Calculated properties

TaBa2SbP2 (space group Pnma, orthorhombic) by r2SCAN+rVV10 → unit cell volume (Z = 4) 757.2 Å³
Hf2Mg5N6 (space group C222, orthorhombic) by HSE → unit cell volume 343.7 Å³, number of atoms in the cell 26
Bi6IrCo (space group C2/m, monoclinic) by r2SCAN+rVV10 → unit cell volume 872.6 Å³, number of atoms in the cell 32
In7NAs3Bi3 (space group R3m, rhombohedral) by r²SCAN → unit cell volume (hexagonal axes, 42 atoms) 1282 Å³